Calculated properties

We ran r2SCAN+U on PuTl<sub>2</sub>O<sub>2</sub>Cl<sub>4</sub> (space group #12) and found that its unit cell volume (18 atoms) is 468.9 Å³.
When Ag2ZnGeSe2Te2 (space group P1) is calculated with PBEsol, the volume of the unit cell (16 atoms) is 435.3 Å³ and the volume per atom is 27.21 Å³.
When Sn<sub>2</sub>InCsTe<sub>6</sub> (space group #1) is calculated with r2SCAN, the unit cell volume (10 atoms) is 412.9 Å³ and the volume per atom is 41.29 Å³.
We ran HSE06 on MoSmO<sub>4</sub>Cl (space group #12) and found that its volume of the conventional unit cell (Z = 4) is 508.5 Å³.
We ran r2SCAN on MgAg2SiTe4 (space group I-42m) and found that its unit cell volume is 500.1 Å³ and its number of atoms in the cell is 16.
When RuTiSr<sub>2</sub>O<sub>6</sub> (space group #123) is calculated with PBEsol, the unit cell volume (10 atoms) is 118.0 Å³ and the volume per atom is 11.80 Å³.
We ran r2SCAN+rVV10 on Y2HgSe4 (space group P-3m1) and found that its cell volume V is 409.4 Å³ and its number of atoms in the cell is 14.
We ran SevenNet-0 (machine-learned potential) on CuPtCo<sub>3</sub> (space group #160) and found that its cell volume (hexagonal axes) is 184.6 Å³ and its number of formula units Z is 3.
We ran PBEsol on Ge<sub>2</sub>SiN<sub>4</sub> (space group #11) and found that its cell volume (14 atoms) is 163.8 Å³ and its volume per atom is 11.70 Å³.
When Ni<sub>2</sub>FeRe (space group #123) is calculated with r2SCAN, the conventional cell volume is 47.08 Å³, the number of formula units Z is 1 and the volume per atom is 11.77 Å³.
When MgCaO<sub>2</sub> (space group #59) is calculated with r2SCAN, the cell volume V is 92.62 Å³ and the number of formula units Z is 2.
When NbO (space group #129) is calculated with SevenNet-0 (machine-learned potential), the cell volume is 45.50 Å³, the number of formula units Z is 2 and the volume per atom is 11.37 Å³.
When PtLaGe<sub>2</sub> (space group #63) is calculated with PBEsol, the volume of the unit cell is 330.3 Å³, the number of atoms in the cell is 16 and the volume per atom is 20.64 Å³.
We ran r2SCAN on ZrNi12Al3 (space group P4/mmm) and found that its volume of the unit cell (16 atoms) is 182.7 Å³.
We ran PBE+D3(BJ) on NbTaO<sub>2</sub>S<sub>2</sub> (space group #8) and found that its cell volume (12 atoms) is 190.3 Å³.
When MgGaInO<sub>4</sub> (space group #160) is calculated with SevenNet-0 (machine-learned potential), the cell volume V (hexagonal axes, Z = 3) is 253.0 Å³ and the volume per atom is 12.05 Å³.
We ran r2SCAN on PbIBr (space group #62) and found that its volume of the unit cell is 415.7 Å³, its number of atoms in the cell is 12 and its volume per atom is 34.64 Å³.
We ran GFN1-xTB (tight binding) on CuPt-ordered In<sub>2</sub>PAs (space group #160) and found that its cell volume (hexagonal axes) is 326.8 Å³, its number of formula units Z is 3 and its volume per atom is 27.24 Å³.
When InPt<sub>3</sub>As<sub>5</sub> (space group #45) is calculated with r2SCAN+rVV10, the unit-cell volume is 2660 Å³, the number of formula units Z is 16 and the volume per atom is 18.47 Å³.
We ran PET-MAD-S 1.6 (machine-learned potential) on Ir<sub>4</sub>YSc (space group #216) and found that its unit cell volume (24 atoms) is 414.9 Å³.
When Ti<sub>3</sub>Pb<sub>2</sub>O<sub>8</sub> (space group #12) is calculated with r2SCAN+rVV10, the unit cell volume is 354.1 Å³ and the number of atoms in the cell is 26.
When Heusler MnRh<sub>2</sub>Ge (space group #225) is calculated with BEEF-vdW, the volume of the unit cell is 227.0 Å³, the number of formula units Z is 4 and the volume per atom is 14.19 Å³.
We ran HSE06 on SnBa<sub>4</sub>F<sub>10</sub> (space group #87) and found that its cell volume (30 atoms) is 576.6 Å³.
We ran HSEsol on InLiSe<sub>2</sub> (space group #164) and found that its cell volume V (4 atoms) is 83.88 Å³.
We ran SevenNet-0 (machine-learned potential) on Al<sub>2</sub>Rh<sub>3</sub>Nb (space group #123) and found that its volume of the unit cell (Z = 1) is 85.71 Å³.
When Pb<sub>3</sub>BaSe<sub>4</sub> (space group #65) is calculated with BEEF-vdW, the unit-cell volume is 521.0 Å³ and the number of formula units Z is 2.
We ran r2SCAN on PtSn4Te2 (space group P-3m1) and found that its conventional cell volume is 197.8 Å³ and its number of formula units Z is 1.
We ran r2SCAN+rVV10 on RhLi<sub>6</sub>Br<sub>8</sub> (space group #139) and found that its unit cell volume is 633.6 Å³ and its number of formula units Z is 2.
When Ti<sub>2</sub>Zr<sub>4</sub>NbHfSi<sub>8</sub> (space group #6) is calculated with PET-OMAD-S (machine-learned potential), the cell volume (Z = 1) is 260.1 Å³ and the volume per atom is 16.25 Å³.
When AlGaN<sub>2</sub> (space group #156) is calculated with PBEsol, the unit cell volume is 43.68 Å³, the number of formula units Z is 1 and the volume per atom is 10.92 Å³.
We ran HSE06 on TiGa<sub>2</sub>Al<sub>2</sub>O<sub>8</sub> (space group #12) and found that its unit cell volume is 279.0 Å³, its number of atoms in the cell is 26 and its volume per atom is 10.73 Å³.
When CdTiK<sub>2</sub>Si<sub>2</sub> (space group #115) is calculated with r2SCANh, the cell volume V is 158.2 Å³, the number of atoms in the cell is 6 and the volume per atom is 26.37 Å³.